[BLYP] Na2ClF in P4/mmm, no. 123 (remark: doubtful: the cell and its end members may not have kept one structure): energy of mixing ΔE_mix (reference states: NaCl and NaF, both in space group Fm-3m) = 128.3 meV atom⁻¹